Simulation summary

Formula; Space group; Case; Functional; Remark; Electronic heat capacity coefficient γ [mJ/(mol K²)]; experimental value
tetragonal AuNi2Zn; P4/mmm, no. 123; -; PBEsol+DMFT; -; 23.680; -
tetragonal Ga2V2Y; I4/mmm, no. 139; -; PBEsol+DMFT; -; 17.640; -
Ni5As2; Ibam; -; PBEsol+DMFT; -; 13.839; -
(110)-oriented tetragonal NbO4Ti surface; I41md, no. 109; 4.7 Å film; PBEsol+DMFT; -; 10.260; -
trigonal ReSeTe3Ti; P3m1, no. 156; on the lattice of TiZrSeTe3; PBEsol+DMFT; -; 7.074; -
tetragonal Ru3V2Zn; P4/mmm, no. 123; -; PBEsol+DMFT; -; 12.408; -
tetragonal CuFe4Ta5; P4/mmm, no. 123; -; PBEsol+DMFT; -; 69.50; -
monoclinic Au2CoCuSn2; C2/m, no. 12; -; PBEsol+DMFT; -; 17.100; -
PdNi4; C2/m; -; PBEsol+DMFT; -; 129.85; -
V3Ru; Immm; -; PBEsol+DMFT; -; 8.016; -
cubic elemental iron (Fe); Fm-3m, no. 225; +0.5% uniaxial strain along [111]; PBEsol+DMFT; -; 7.281; unstrained Fe (α, Im-3m): Sommerfeld coefficient = 4.98 mJ/(mol K²) (low-temperature specific heat)
MgVN2; R-3m; -; PBEsol+DMFT; -; 10.304; -
ScTiMn4; F-43m; -1% biaxial strain in the (111) plane; PBEsol+DMFT; -; 38.784; -
Cr2Mn; Cmcm; -; PBEsol+DMFT; -; 13.383; -
tetragonal GePtSi3V3; P4mm, no. 99; -; PBEsol+DMFT; -; 18.792; -
(110)-oriented tetragonal FePtSc2 surface; P4/mmm, no. 123; 4.5 Å film; PBEsol+DMFT; -; 7.800; -
Ba2RuHgO6; Fm-3m; -; PBEsol+DMFT; -; 111.5; -
cubic IrRh3; Pm-3m, no. 221; -; PBEsol+DMFT; -; 13.760; -
orthorhombic CdCo2Nd; Pmma, no. 51; -; PBEsol+DMFT; doubtful: differences from other cells or methods may come from unequal k-meshes, smearings or other settings; 47.68; -
LaRh4Hg; F-43m; -; PBEsol+DMFT; -; 24.912; -
hexagonal Mo6P4Zr; P-6m2, no. 187; -; PBEsol+DMFT; -; 17.70; -
monoclinic Ni7Zn3; C2/m, no. 12; -; PBEsol+DMFT; -; 57.96; -
monoclinic FeIS2; C2/m, no. 12; +4.5% biaxial strain in the (001) plane, other dimensions held; PBEsol+DMFT; -; 15.564; -
orthorhombic Al3Ni5; Cmmm, no. 65; -1% biaxial strain in the (100) plane; PBEsol+DMFT; -; 10.704; -
monoclinic C4HfNbSi2; Pm, no. 6; 1 + 1 superlattice; PBEsol+DMFT; -; 5.760; -
hexagonal InMg2Ru; P63/mmc, no. 194; -; PBEsol+DMFT; -; 4.504; -
orthorhombic AlCo6Sn5; Cmmm, no. 65; on the lattice of Co6Ga5Al; PBEsol+DMFT; -; 31.54; -
orthorhombic HfPRh; Pnma, no. 62; -; PBEsol+DMFT; -; 0.477; -
tetragonal FeNb3Rh2; P4/mmm, no. 123; -; PBEsol+DMFT; -; 21.270; -
rhombohedral As2CV2; R-3m, no. 166; -; PBEsol+DMFT; -; 9.485; -
Ti8CoZn3; P4/mmm; -; PBEsol+DMFT; -; 32.41; -
monoclinic CoNi8Pt2; C2/m, no. 12; -1% biaxial strain in the (010) plane; PBEsol+DMFT; -; 204.4; -